Compound & Symmetry & Method & Volume [Å³/atom] \\
\hline
ordered Sc0.5In0.5N & R3m & PET-OMat-S (machine-learned potential) & 15.4 \\